{"formula": "BaAcSbTe", "sg": "R3m", "xc": "r²SCAN+rVV10", "volume of the unit cell (hexagonal axes) [Å³]": 493.3, "number of atoms in the cell": 12}
{"formula": "Zn4S2SeTe", "sg": "P3m1", "xc": "PET-OMat-S (machine-learned potential)", "unit cell volume [Å³]": 186.5, "number of atoms in the cell": 8, "volume per atom [Å³]": 23.31}
{"formula": "ZrTiGe2Si2", "sg": "C2", "xc": "PBE", "volume of the conventional unit cell [Å³]": 197.3, "number of atoms in the cell": 12, "volume per atom [Å³]": 16.44}
{"formula": "Mg2ZrIn5", "sg": "C222", "xc": "PBEsol", "unit cell volume (16 atoms) [Å³]": 365.4}